Calculated properties

CuPt-type PtAg / DFT (r2SCAN) / shear modulus 59 GPa / Young's modulus 159 GPa
Y3Au2Al4 intermetallic in C2/m / DFT (r2SCAN) / shear modulus 56.8 GPa / Young's modulus 140 GPa / Poisson ratio 0.24 / density 6.68 g/cm³ / hydrostatic bulk modulus 85.3 GPa / universal anisotropy index 0.29
Sc4Co3Au in P4/mmm / DFT (r2SCAN) / shear modulus 60.3 GPa / Young's modulus 152 GPa / Poisson ratio 0.26 / density 6.88 g/cm³ / hydrostatic bulk modulus 104 GPa / universal anisotropy index 0.02
Ti4NiIr3 intermetallic in I4/mmm / DFT (r2SCAN) / shear modulus 57.0 GPa / Young's modulus 157 GPa / Poisson ratio 0.38 / density 11.8 g/cm³ / hydrostatic bulk modulus 215 GPa